Calculated properties

| Crystal | Symmetry | Functional | Result |
|---|---|---|---|
| Mn6Co5Ni | Immm | SevenNet-0 (machine-learned potential) | lowest optical phonon at the zone centre (negative if imaginary) 23.19 cm⁻¹ |
| Cs4Y3PaS8 | R-3m | r²SCAN+rVV10 | states at Fermi level with spin-orbit coupling 0.39 per eV per atom |
| TaRh2Pt | P4/mmm | r2SCAN meta-GGA | nearest neighbours (Rh–Pt) 2.74 Å; nearest neighbours (Ta–Rh) 2.74 Å |
| La4B2N5 | C2/m | r2SCAN meta-GGA | colour CIELAB (L*) 56; colour CIELAB (a*) -1; colour CIELAB (b*) -3; colour CIELAB (C*) 3 |